First-principles data

## CaCoC2 (Amm2)
r²SCAN results
ΔE$_{hull}$: 57 meV/atom
crystal binding energy relative to isolated atoms: 5.63 eV per atom
density of states at the Fermi level: 0.12 per eV per atom
γ$_{band}$: 1.16 mJ/(mol K²)
crystallographic density D$_x$: 4.06 g/cm^3

## TiCr$_5$P$_3$ (#11)
r²SCAN results
ΔE$_{hull}$: 68 meV/atom
crystal binding energy relative to isolated atoms: 4.10 eV per atom
density of states at the Fermi level: 0.46 per eV per atom
γ$_{band}$: 9.72 mJ/(mol K²)
crystallographic density D$_x$: 5.77 g/cm^3